We ran r²SCAN+U on Fe2V3O8 (Cmc21, orthorhombic) and found that its magnetic moment is 0.00 μB/formula unit.
We ran HSE06+D3 on BiMgAsBr2 (R3m, rhombohedral) and found that its total spin moment per formula unit is 0.00 μB.
We ran vdW-DF-cx on MnZn (P4/mmm, tetragonal) (remark: doubtful; another spin order may be lower) and found that its magnetic moment is 2.81 μB/formula unit.
When BaFeSeO6 (P312, trigonal) is calculated with GGA-PBEsol (remark: another spin order may be lower), the magnetic moment is 2.00 μB/formula unit.